With DFT (r2SCAN), we obtain for Pd9Pt2Au (P4/mmm, no. 123) a minimum Pd–Pd interatomic distance of 2.76 Å, a shortest Pd–Pt bond length of 2.76 Å and a shortest Pd–Au bond length of 2.78 Å.
With DFT (r2SCAN), we obtain for Mn5Pd6Cu (Immm) a shortest Mn–Pd bond length of 2.67 Å and a shortest Pd–Cu bond length of 2.68 Å.
With DFT (r2SCAN), we obtain for HfMn (Fd-3m, no. 227) a minimum Mn–Mn interatomic distance of 2.56 Å and a shortest Hf–Mn bond length of 2.85 Å.
Calculations on Hg2CrF2 (P4/mbm, no. 127) with r2SCAN+rVV10 yield a shortest Cr–F bond length of 1.96 Å and a minimum Hg–Hg interatomic distance of 2.85 Å.
With DFT (r2SCAN), we obtain for Pa2GeAs3 (P-4m2, no. 115) a shortest Ge–As bond length of 2.82 Å and a shortest Pa–As bond length of 2.89 Å.
With DFT (r2SCAN), we obtain for K2CaAtO6 (Fm-3m) a shortest At–O bond length of 1.98 Å, a shortest Ca–O bond length of 2.29 Å and a shortest K–O bond length of 3.02 Å.
Calculations on CuAuAl2Te4 (Pmn21, no. 31) with r2SCAN+rVV10 yield a shortest Cu–Te bond length of 2.55 Å, a shortest Al–Te bond length of 2.61 Å and a shortest Au–Te bond length of 2.68 Å.
Calculations on Ti2FeRhSb2 (R3m, no. 160) with DFT (r2SCAN) yield a shortest Fe–Sb bond length of 2.55 Å, a shortest Ti–Fe bond length of 2.59 Å and a shortest Ti–Rh bond length of 2.61 Å.